Computed values

Crystal, Symmetry, Case, Method, Remark, Result
YAu6Ga, No. 12, -, r2SCAN meta-GGA, -, second-order elastic constant C44 27.4 GPa; second-order elastic constant C55 20.0 GPa; second-order elastic constant C66 26.4 GPa; second-order elastic constant C15 -25.0 GPa; second-order elastic constant C25 1.8 GPa; second-order elastic constant C35 6.0 GPa
BaIr2Zn, No. 160, 193Ir Mössbauer parameters, r2SCAN meta-GGA, -, site-averaged isomer shift δ_IS (rel. to Ir metal) 1.25 mm/s
cubic Laves phase LuAl2, No. 227, -, r2SCAN meta-GGA, -, real part of the dielectric constant at a wavelength of 633 nm 2.7; imaginary part of the dielectric function at 633 nm 42
Ag3WO3F3, R3, -, r2SCAN meta-GGA, -, average volume per atom 14.0 Å³/atom
La5GeSi2, No. 140, -, r2SCAN meta-GGA, -, bulk modulus B_0 53 GPa
CaLaFe2O6, No. 31, -, HSE06 hybrid DFT, -, largest magnitude of the magnetisation integrated over one Fe-centred atomic sphere 3.80 μB; largest magnitude of the magnetisation integrated over one O-centred atomic sphere 0.14 μB
NaBa14GdNi16O32, No. 6, -, r2SCAN+U, -, elastic shear modulus 28 GPa; Young's modulus 74 GPa
Mg2SnS4, Pnma, -, r2SCAN meta-GGA, -, phonon free energy at 50 K 40 meV/atom; phonon free energy at 100 K 38 meV/atom; phonon free energy at 200 K 23 meV/atom; phonon free energy at 298 K -1 meV/atom; phonon free energy at 600 K -118 meV/atom; phonon free energy at 1000 K -331 meV/atom
Pu2H3Cl, P-3m1, -, r2SCAN meta-GGA, -, Pu 6d projected DOS at the Fermi level (states/eV per Pu atom) 0.037; Pu 5f projected DOS at the Fermi level (states/eV per Pu atom) 1.66; H 1s projected DOS at the Fermi level (states/eV per H atom) 0.001; Cl 3p projected DOS at the Fermi level (states/eV per Cl atom) 0.022
PdGeS3, No. 12, "Ge antisite on the S site, Wyck. 4i, x/a = 0.42, y/b = 0, z/c = 0.71", r2SCAN+rVV10 with HSE06 band edges, further charges may be stable, (−/2−) level relative to the valence band maximum 1.89 eV; (−/2−) level's depth below the conduction band minimum 0.34 eV
Ta3Mn8In, No. 156, -, r2SCAN meta-GGA, "metallic, and in good metals electrons carry most of the heat", bulk-to-shear modulus ratio 1.08; compressional wave velocity 4.69 km/s; transverse acoustic velocity 3.02 km/s; mean sound velocity v_m 3.31 km/s; characteristic Debye temperature Θ 406 K; lower limit of lattice thermal conductivity 1.0 W m-1 K-1
C2H8CdCl3N, No. 14, -, r2SCAN+rVV10, -, second-order elastic constant C46 1.1 GPa
Ca2LaIr, No. 63, -, rVV10+U, -, DOS near E_F (about ±0.2 eV) 0.594 states/eV per atom
Mg30NiNbO32, P4/mmm, -, r2SCAN+U shifted to the HSE06 gap, -, n_⊥c (λ = 589 nm) 1.69; refractive index n in the crystallographic c direction at λ = 589 nm 1.74
rock-salt MgSe, Fm-3m, -, r2SCAN meta-GGA, without LO-TO splitting, highest Γ-point phonon frequency 182 cm-1
BaIn4Ga, Cmcm, -, r2SCAN meta-GGA, "metallic, and in good metals electrons carry most of the heat", bulk-to-shear modulus ratio 4.42; compressional wave velocity 2.75 km/s; transverse acoustic velocity 1.15 km/s; mean sound velocity v_m 1.30 km/s; characteristic Debye temperature Θ 127 K; lower limit of lattice thermal conductivity 0.30 W m-1 K-1